Computed values

We ran DFT-r2SCAN on BaLi2GeTe4 [I-42m] and found that its unit cell volume is 519.0 Å³ and its number of atoms in the cell is 16.
We ran DFT-r2SCAN on GdCuAu intermetallic [Imm2] and found that its cell volume is 240.5 Å³ and its number of atoms in the cell is 12.